Computed values

Formula	Space group	Case	Method	Result
La3CoBi	#166	Ru on the Co site, 1/7 substitution	optPBE-vdW	mean density of states in a window of roughly ±0.4 eV centred on E_F 0.934 states/eV per atom
ordered Au4Sn0.5Si0.5	#111	-	DFT-r2SCAN	mean density of states in a window of roughly ±0.4 eV centred on E_F 0.174 states/eV per atom; highest phonon frequency at q = 0 for the cell used in the calculation 315.7 cm-1
MoSi5C6	#156	-	GFN1-xTB (tight binding)	mean density of states in a window of roughly ±0.4 eV centred on E_F 0.267 states/eV per atom
Pd2P	#36	Te on the P site (9-fold site), 12.5% Te-doped	HISS	mean density of states in a window of roughly ±0.4 eV centred on E_F 0.224 states/eV per atom
Pt2CuZn	I4/mmm	neutral Pt-on-Cu antisite, 32-atom cell	r2SCAN+SOC	mean density of states in a window of roughly ±0.4 eV centred on E_F 0.467 states/eV per atom
Sr2Bi2Se7	Imma	-	DFT-r2SCAN	mean density of states in a window of roughly ±0.4 eV centred on E_F 0.281 states/eV per atom
V4C2PS	P-6m2	neutral V vacancy (site 1 of 2), 32-atom cell	DFT-r2SCAN	mean density of states in a window of roughly ±0.4 eV centred on E_F 0.513 states/eV per atom
Sr4Pt2Cu6PbAs7	#8	well-separated dopants	DFT-PBEsol	mean density of states in a window of roughly ±0.4 eV centred on E_F 0.364 states/eV per atom
Ta2Co	#140	Mo on the Co site, 1/8 substitution	r2SCAN+rVV10	mean density of states in a window of roughly ±0.4 eV centred on E_F 0.924 states/eV per atom
ZrTaS2Te2	P3m1	-	HSE06+D3(BJ)	mean density of states in a window of roughly ±0.4 eV centred on E_F 0.386 states/eV per atom
TaSn2	#153	Pb on the Sn site, 1/18 substitution	DFT-PBEsol	mean density of states in a window of roughly ±0.4 eV centred on E_F 0.430 states/eV per atom
BaCa3Sn2Sb4	#5	-	v2-sregTM	mean density of states in a window of roughly ±0.4 eV centred on E_F 0.393 states/eV per atom
IrPt5	#10	-	optB86b-vdW	mean density of states in a window of roughly ±0.4 eV centred on E_F 1.462 states/eV per atom
HfPtZn	P-62m	-	BLYP	mean density of states in a window of roughly ±0.4 eV centred on E_F 0.592 states/eV per atom
Ga3N2As	#156	-	r2SCAN+rVV10+SOC	mean density of states in a window of roughly ±0.4 eV centred on E_F 0.083 states/eV per atom
NbTi5O12	#12	-	DFT-PBEsol	mean density of states in a window of roughly ±0.4 eV centred on E_F 0.434 states/eV per atom
PtTeSe	#164	-	rMS-RPBEl	mean density of states in a window of roughly ±0.4 eV centred on E_F 0.348 states/eV per atom
La2MnRh4B4	#12	-	DFT-PBEsol	mean density of states in a window of roughly ±0.4 eV centred on E_F 0.353 states/eV per atom; electron spin polarization in an energy window around E_F -35.21 %; maximum local spin moment 1.448 Bohr magnetons; excess enthalpy over a mechanical mixture of Fmmm La2Mn5B4 and Fmmm La2Rh5B4 -9.201 meV per atom
Y3Co3Ge	#63	-	DFT-r2SCAN	mean density of states in a window of roughly ±0.4 eV centred on E_F 1.057 states/eV per atom; VRH shear modulus G 30.37 GPa; aggregate Young's modulus Y (VRH) 82.60 GPa; Poisson's ratio ν_H in the Hill approximation 0.360; longitudinal sound speed in the polycrystalline material 4.569 km s⁻¹; shear sound speed (polycrystalline) 2.138 km s⁻¹
TaNb5S6	#162	under biaxial strain of +1% in the (0001) plane	DFT-PBEsol	mean density of states in a window of roughly ±0.4 eV centred on E_F 0.601 states/eV per atom; strain energy 2.844 meV per atom; mean in-plane stress σ_∥ (positive = tensile) 3.006 GPa
Sr8RhAu2	#12	-	DFT-PBEsol	mean density of states in a window of roughly ±0.4 eV centred on E_F 0.698 states/eV per atom; VRH shear modulus G 6.68 GPa; aggregate Young's modulus Y (VRH) 18.28 GPa; Poisson's ratio ν_H in the Hill approximation 0.368; longitudinal sound speed in the polycrystalline material 2.640 km s⁻¹; shear sound speed (polycrystalline) 1.205 km s⁻¹
ZrNi8Zn3	#156	Al on the Zn site (next to 12 Ni, 1 Zn and 3 Zr), 1/9 substitution	DFT-PBEsol	mean density of states in a window of roughly ±0.4 eV centred on E_F 0.991 states/eV per atom
γ-magnesium silver antimonide	-	-	DFT (LDA)	mean density of states in a window of roughly ±0.4 eV centred on E_F 0.154 states/eV per atom
ordered Ta0.75Nb0.25Se2	#166	-	vdW-DF-cx	mean density of states in a window of roughly ±0.4 eV centred on E_F 0.509 states/eV per atom
Cu6SnO8	#225	-	LDA (VWN)	mean density of states in a window of roughly ±0.4 eV centred on E_F 0.445 states/eV per atom
CoCuO3	#148	-	r2SCAN+rVV10	mean density of states in a window of roughly ±0.4 eV centred on E_F 0.782 states/eV per atom
Hf4CO	#65	-	DFT-r2SCAN	mean density of states in a window of roughly ±0.4 eV centred on E_F 0.409 states/eV per atom; ΔE vs. I41md order 4.910 meV per atom
ZrTa2Pd3Zn6	Imm2	-	r2SCAN+rVV10	mean density of states in a window of roughly ±0.4 eV centred on E_F 0.292 states/eV per atom
HfSnSe2Te2	#6	under biaxial strain of -1% in the (001) plane	DFT (LDA)	mean density of states in a window of roughly ±0.4 eV centred on E_F 0.329 states/eV per atom
Y2CdGe2	#127	Au on the Cd site, 1/6 substitution	SOGGA	mean density of states in a window of roughly ±0.4 eV centred on E_F 0.344 states/eV per atom
NiCuAl3	#160	neutral Cu-on-Ni antisite, 35-atom supercell	r2SCAN+rVV10	mean density of states in a window of roughly ±0.4 eV centred on E_F 0.331 states/eV per atom
TiNi5	Cmmm	-	BEEF-vdW	mean density of states in a window of roughly ±0.4 eV centred on E_F 1.097 states/eV per atom